{"formula": "trigonal ordered Cd0.75Hg0.25S0.5Te0.5", "sg": "P3m1", "xc": "PET-MAD-S 1.6 (machine-learned potential)", "cell volume V [Å³]": 241.2, "number of atoms in the cell": 8, "volume per atom [Å³]": 30.15}
{"formula": "monoclinic AuPS2", "sg": "Pm", "xc": "rVV10", "cell volume V (Z = 1) [Å³]": 91.09, "volume per atom [Å³]": 22.77}
{"formula": "YCrAs3", "sg": "Pmc21", "xc": "r²SCAN", "cell volume V [Å³]": 387.4, "number of formula units Z": 4}
{"formula": "antiperovskite CMgNi3", "xc": "r²SCAN", "cell volume V (5 atoms) [Å³]": 54.15}
{"formula": "monoclinic bismuth monobromide", "sg": "C2/m", "xc": "MACE-MPA-0+D3(BJ) (machine-learned potential)", "cell volume V (Z = 8) [Å³]": 569.1}
{"formula": "monoclinic As4Fe2IrNiTaTi3", "sg": "Cm", "xc": "r²SCAN", "cell volume V [Å³]": 369.4, "number of atoms in the cell": 24}
{"formula": "hexagonal Al3Hf2Mg", "sg": "P63/mmc", "xc": "r²SCAN", "cell volume V (Z = 2) [Å³]": 215.5}
{"formula": "tetragonal CIn5N4", "sg": "I4/m", "xc": "GGA-PBEsol", "cell volume V (20 atoms) [Å³]": 255.5}
{"formula": "trigonal C2GePb", "sg": "P3m1", "xc": "r2SCAN+rVV10", "cell volume V (Z = 4) [Å³]": 243.8}
{"formula": "monoclinic ordered SnS0.25Se0.75", "sg": "Pm", "xc": "rev-vdW-DF2", "cell volume V [Å³]": 213.2, "number of atoms in the cell": 8}
{"formula": "monoclinic Al7CoMoW2", "sg": "Cm", "xc": "r²SCAN", "cell volume V [Å³]": 317.6, "number of formula units Z": 2}
{"formula": "monoclinic Au2Se3Si", "sg": "Cc", "xc": "AM05", "cell volume V (24 atoms) [Å³]": 570.1, "volume per atom [Å³]": 23.76}
{"formula": "monoclinic F4FeLi", "sg": "P21/c", "xc": "r²SCAN", "cell volume V [Å³]": 130.2, "number of formula units Z": 2, "volume per atom [Å³]": 10.85}
{"formula": "monoclinic CuS3SnY", "sg": "P21/m", "xc": "r²SCAN", "cell volume V (Z = 2) [Å³]": 264.9}
{"formula": "L21 Co2GaV", "xc": "rev-vdW-DF2", "cell volume V [Å³]": 187.7, "number of atoms in the cell": 16}
{"formula": "Na3As", "sg": "P63/mmc", "xc": "SevenNet-l3i5 (machine-learned potential)", "cell volume V (8 atoms) [Å³]": 203.5}